Computed values

Calculations on electron self-trapping in Zr2ON2 in No. 1 with r²SCAN (remark: no self-trapped carrier was found) yield an energy gain of the trapped state over the delocalized state of 0.00 eV.
With HSE06 with spin–orbit coupling, we obtain for SrAg2GeSeS3 in No. 1 an electrical conductivity per relaxation time σ/τ of the undoped material in its most conductive direction at 600 K of 1.9e-05 ×10¹⁸ per Ω m s, an electrical conductivity per relaxation time σ/τ of the undoped material in its most conductive direction at 900 K of 0.0020 ×10¹⁸ per Ω m s, an electrical conductivity divided by relaxation time (undoped, second-best conducting axis, 600 K) of 1.4e-05 ×10¹⁸ per Ω m s, an electrical conductivity divided by relaxation time (undoped, second-best conducting axis, 900 K) of 0.0015 ×10¹⁸ per Ω m s, a smallest principal value of intrinsic σ/τ at 600 K of 8.3e-06 ×10¹⁸ per Ω m s and a smallest principal value of intrinsic σ/τ at 900 K of 0.00091 ×10¹⁸ per Ω m s.
With r²SCAN, we obtain for GdCuO2 in No. 194 (at 600 kelvin) a percentage ratio of third-order to harmonic forces under classical thermal sampling of 28, a 100 × τ_4ph⁻¹/τ_total⁻¹ for heat-carrying modes of 24 and a percentage contribution of tunneling to thermal conductivity of 3.
With r2SCAN with HSE06's shift, we obtain for glassy Te63As37 (remark: a learned potential made the glass) an index of refraction (n) for 1550 nm light of 4.535.
Calculations on Sc2ZrSnN in No. 123 with r²SCAN yield a Zr quadrupolar coupling magnitude of 72.7 MHz, a maximum zirconium nuclear quadrupole resonance (NQR) frequency of 21.8 MHz, a V_zz(Sn) of 1.87 ×10²¹ V/m², an EFG asymmetry (Sn) of 0.00, a V_zz(N) of -0.07 ×10²¹ V/m² and an EFG asymmetry (N) of 0.00.
With HSE, we obtain for BaPb3O4 in No. 164 a calculated direct band gap of 2.70 eV.
Calculations on Mg6V2O9 in R-3 with r²SCAN (remark: the magnetic order is undecided) yield a maximum local magnetic moment of 1.47 Bohr magnetons and a volume magnetization μ_0M of 0.00 T.
Calculations on Mg3BeSe4 in No. 215 with GGA-PBEsol yield a speed of sound (longitudinal, polycrystalline) of 4.818 km s⁻¹, a v_t (polycrystal) of 2.397 km s⁻¹ and a Θ_D (elastic) of 279.3 K.
With r²SCAN, we obtain for BaGa3Si in No. 107 a V/N of 21.9 Å^3/atom.
Calculations on CsHIF7 in No. 2 with r²SCAN yield a Fröhlich polaron constant α of conduction electrons of 14.4, a dimensionless Fröhlich hole–phonon coupling constant of 35.8 and an effective LO phonon energy ħω_LO of 31 meV.
With r2SCAN+rVV10, we obtain for ZnSnSbAs in I212121 (at 300 K) a percentage ratio of third-order to harmonic forces under classical thermal sampling of 18, a 100 × τ_4ph⁻¹/τ_total⁻¹ for heat-carrying modes of 12 and a percentage contribution of tunneling to thermal conductivity of 1.
Calculations on SrAl2As2 in No. 10 with r²SCAN yield a V/N of 24.7 Å^3/atom.